Crystal; Symmetry; System; Method; Result
stannite Cu2HgSiTe4; I-42m; Cu on Hg's site; DD-RSH-CAM; transition level above valence band (0/-1) 0.02 eV
BaNb3VO6; Pmmm, #47; -; r2SCAN; formation energy -2.65 eV/atom
Co5Pb; Cmmm, #65; -; MACE-MPA-0 (machine-learned potential); "shear modulus (Hill average) 57.17 GPa; Young's modulus (Hill average) 153.0 GPa; Poisson's ratio (Hill average) 0.338; longitudinal speed of sound in a polycrystal 4.695 km/s; transverse speed of sound in a polycrystal 2.324 km/s; elastic Debye temperature 329.3 K"
Cs2MgPu2S6; C2/m, #12; -; r2SCAN+rVV10; "hole mass (at 4° from a) 1.7 m_e; hole mass (along b) 4.4 m_e; hole mass (at 4° from the normal to the ab plane) 18 m_e"
SrGaO(BO3); Pccn; -; r2SCAN; "elastic constant (C44) 17.3 GPa; elastic constant (C55) 33.5 GPa; elastic constant (C66) 23.2 GPa"
La4S2TeSeH4; C2/m, #12; -; r2SCAN; "lowest optical phonon at the zone centre (negative if imaginary) 81.98 cm⁻¹; mean electronic relative permittivity 7.321; long-wavelength refractive index (mean over directions) 2.706"
ordered Hf0.5Ti0.5SeTe; P-3m1, #164; -; rev-vdW-DF2; volume 26.1 Å³/atom
Zn4GaSi; Pmmm; -; SG4; volume 14.8 Å³/atom
Ti2NbV2B6; Cmmm, #65; -; r2SCAN; resistivity times mean free path along worst axis 26.7 ×10⁻¹⁶ Ω m²
Sn3S3Se2Te; P3m1, #156; -; r2SCAN+D3(BJ); volume 24.9 Å³/atom
CdPt5As; P4/mmm; on the lattice of CdPt5P; PBEsol; lowest optical phonon at the zone centre (negative if imaginary) 76.17 cm⁻¹
Ba2ScPt7As3; I-4m2, #119; -; r2SCAN; "unscreened plasma energy of free electrons 2.44 eV; least unscreened plasma energy over polarisations 1.67 eV; lowest plasmon 12.74 eV; plasmonic quality −ε1/ε2 at 633 nm 0.02; sunlight absorbed by an opaque piece 46 %; daylight through a 10 nm film 32 %"